r²SCAN+U run on monoclinic FeNa₃O₄ (P2/c) finished: net magnetic moment μ = 0.0 μB per atom
HSE run on monoclinic BiSnAu₂In (C2/m) (remark: doubtful: it includes the strain energy of another functional's geometry) finished: formation energy from the elements = -0.1 eV atom⁻¹